Calculated properties

tetragonal CaCo₂SiP(100) surface (I4mm), thickness t = 3.8 Å | DFT-r2SCAN | avg. NN distance r_NN 2.299 Å | separation of the film's two opposite outermost atomic planes 2.542 Å | smallest interatomic separation 2.139 Å
Ti4AuSnC2 (P-6m2), on the lattice of V4AuSnC2 | DFT-r2SCAN | avg. NN distance r_NN 2.243 Å | mean bond length between the Ti site and its 3 nearest neighbours 2.071 Å
velikite (Cu₂HgSnS₄), uniaxially strained by +2% along [110], zero transverse strain | DFT-r2SCAN | avg. NN distance r_NN 2.373 Å | minimum distance from Cu to its nearest neighbors 2.321 Å | longest Cu–neighbour distance in the first coordination sphere 2.330 Å
hexagonal MnCoGe(112̄0) surface (P6₃/mmc), thickness t = 4.0 Å | DFT-PBEsol | avg. NN distance r_NN 2.447 Å | separation of the film's two opposite outermost atomic planes 2.445 Å | smallest interatomic separation 2.437 Å
NaLiZrF6 (P312), on the lattice of NaLiTiF6 | DFT-r2SCAN | avg. NN distance r_NN 1.990 Å | mean bond length between the Zr site and its 6 nearest neighbours 2.009 Å
monoclinic SrAg₂Te₂(001) surface (C2/c), thickness t = 10.1 Å | DFT-HSE06 | avg. NN distance r_NN 2.867 Å | separation of the film's two opposite outermost atomic planes 8.035 Å | smallest interatomic separation 2.690 Å
Sn8S5SeTe2 (P2/m), on the lattice of Pb8S5SeTe2 | DFT-r2SCAN | avg. NN distance r_NN 2.866 Å | mean bond length between the Sn site and its 6 nearest neighbours 3.078 Å
FePdP (P4/nmm), (100) surface, 7.2 Å film | DFT-r2SCAN | avg. NN distance r_NN 2.274 Å | separation of the film's two opposite outermost atomic planes 6.065 Å | smallest interatomic separation 2.236 Å
Ti3N2 (R3m), on the lattice of Hf3N2 | DFT-r2SCAN | avg. NN distance r_NN 2.129 Å | d_avg (Ti site to first-shell neighbours) 2.206 Å
monoclinic Sc₃PSe₂ (C2/c), same cell size and shape as Sc₃PS₂ | DFT-r2SCAN | avg. NN distance r_NN 2.573 Å | mean bond length between the Se site and its 6 nearest neighbours 2.671 Å
rhombohedral Rh(0001) surface (R3̄m), thickness t = 13.1 Å | DFT-r2SCAN | avg. NN distance r_NN 2.652 Å | separation of the film's two opposite outermost atomic planes 10.82 Å | smallest interatomic separation 2.647 Å
monoclinic Ti₄CO₅(100) surface (C2/m), thickness t = 6.1 Å | DFT-r2SCAN | avg. NN distance r_NN 1.974 Å | separation of the film's two opposite outermost atomic planes 3.971 Å | smallest interatomic separation 1.943 Å
hexagonal PtAuGa (P6₃/mmc), same cell size and shape as PtNiGa | DFT-r2SCAN | avg. NN distance r_NN 2.481 Å | mean bond length between the Au site and its 3 nearest neighbours 2.367 Å
monoclinic Mg₂Si₃O₈(110) surface (C2/m), thickness t = 4.7 Å | DFT-HSE06 | avg. NN distance r_NN 1.682 Å | separation of the film's two opposite outermost atomic planes 4.872 Å | smallest interatomic separation 1.566 Å
rhombohedral RuRh₂Pd(112̄0) surface (R3̄m), thickness t = 4.0 Å | DFT-r2SCAN | avg. NN distance r_NN 2.539 Å | separation of the film's two opposite outermost atomic planes 2.694 Å | smallest interatomic separation 2.378 Å
Pd3Ni (P63/mmc), (0001) surface, 4.4 Å film | DFT-r2SCAN | avg. NN distance r_NN 2.554 Å | separation of the film's two opposite outermost atomic planes 2.232 Å | smallest interatomic separation 2.554 Å
K3OBr (P4/mbm), (100) surface, 14.5 Å film | DFT-HSE06 | avg. NN distance r_NN 2.713 Å | separation of the film's two opposite outermost atomic planes 13.62 Å | smallest interatomic separation 2.384 Å
D1a WNi₄(101) surface, thickness t = 11.9 Å | DFT-r2SCAN | avg. NN distance r_NN 2.449 Å | separation of the film's two opposite outermost atomic planes 11.13 Å | smallest interatomic separation 2.403 Å
rhombohedral In₂Al₃N₃P₂ (R3m), same cell size and shape as Ga₂Al₃N₃P₂ | DFT-r2SCAN | avg. NN distance r_NN 1.996 Å | d_avg (In site to first-shell neighbours) 2.081 Å
GaAlTe3 (Cc), (010) surface, 12.6 Å film | DFT-HSE06 | avg. NN distance r_NN 2.577 Å | separation of the film's two opposite outermost atomic planes 11.12 Å | smallest interatomic separation 2.515 Å
trigonal Sb₇AlN₄P₄ (P3m1), same cell size and shape as In₇AlN₄P₄ | DFT-r2SCAN | avg. NN distance r_NN 2.311 Å | d_avg (Sb site to first-shell neighbours) 2.338 Å
monoclinic Ta₃WMo(110) surface (C2/m), thickness t = 8.6 Å | DFT-r2SCAN | avg. NN distance r_NN 2.639 Å | separation of the film's two opposite outermost atomic planes 7.328 Å | smallest interatomic separation 2.559 Å
PtSi, slab model of the (100) surface, ~8 Å thick, outermost Si replaced by Ge | DFT-PBEsol | avg. NN distance r_NN 2.431 Å | thickness t measured between outermost atomic centres 7.699 Å | substituent–host nearest-neighbor distance in the film 2.495 Å
monoclinic ordered MnS₀.₇₅Te₀.₂₅ (Cm), same cell size and shape as Cd₄S₃Te | DFT-r2SCAN | avg. NN distance r_NN 2.566 Å | mean bond length between the Mn site and its 4 nearest neighbours 2.623 Å
TaNbPt2S6Se2 (Cm), -4.5% biaxial strain in the (001) plane, other dimensions held | rVV10 | avg. NN distance r_NN 2.439 Å | minimum distance from Nb to its nearest neighbors 2.381 Å | longest Nb–neighbour distance in the first coordination sphere 2.998 Å
rhombohedral Hf₂ZnN(112̄0) surface (R3̄m), thickness t = 9.6 Å | DFT-r2SCAN | avg. NN distance r_NN 2.320 Å | separation of the film's two opposite outermost atomic planes 7.963 Å | smallest interatomic separation 2.070 Å
orthorhombic Al₂TiO₅ (Cmcm), same cell size and shape as Sc₂TiO₅ | DFT-r2SCAN | avg. NN distance r_NN 1.955 Å | mean bond length between the Al site and its 6 nearest neighbours 2.054 Å
rhombohedral ordered PbS₀.₂₅Se₀.₅Te₀.₂₅ (R3m), ε_biax = +3% in the (112̄0) plane, all other strains zero | DFT-HSE06 | avg. NN distance r_NN 2.959 Å | minimum distance from S to its nearest neighbors 2.842 Å | longest S–neighbour distance in the first coordination sphere 3.353 Å
tetragonal ordered YOCl₀.₅I₀.₅ (P4mm), same cell size and shape as La₂O₂ClI | DFT-r2SCAN | avg. NN distance r_NN 2.631 Å | mean bond length between the Y site and its 4 nearest neighbours 2.288 Å
rhombohedral IrCo₂Ag(112̄0) surface (R3̄m), thickness t = 6.6 Å | DFT-PBEsol | avg. NN distance r_NN 2.438 Å | separation of the film's two opposite outermost atomic planes 5.788 Å | smallest interatomic separation 2.263 Å
tetragonal AcOBr(100) surface (P4/nmm), thickness t = 10.7 Å | DFT-HSE06 | avg. NN distance r_NN 2.714 Å | separation of the film's two opposite outermost atomic planes 8.753 Å | smallest interatomic separation 2.341 Å
La₂PdCuO₆, slab model of the (112̄0) surface, ~8 Å thick, outermost O replaced by Se | DFT-PBEsol | avg. NN distance r_NN 2.095 Å | thickness t measured between outermost atomic centres 9.433 Å | substituent–host nearest-neighbor distance in the film 2.296 Å